LaPdCuSn₂ in P2₁/m by PBEsol => unit cell volume 215.1 Å³, number of atoms in the cell 10
RbSr₄BiCu₂O₈ in P-1 by r2SCAN => conventional cell volume (Z = 2) 516.8 Å³
CoNi₂GeSi₂ in Pm by LAK => volume of the unit cell 144.5 Å³, number of formula units Z 2
Si₃Ge₂Sn in I-4m2 by r2SCAN => unit cell volume (Z = 2) 277.0 Å³
CaMgAg₃AuIn₂ in Cm by PBEsol => volume of the unit cell 313.4 Å³, number of formula units Z 2
TaSi in I41md by PBE => unit-cell volume (8 atoms) 137.0 Å³
M-YTaO4 in C2/c by PBE => volume of the unit cell (24 atoms) 301.2 Å³
LaAu₄Ag in F-43m by r2SCAN => unit cell volume 491.8 Å³, number of formula units Z 4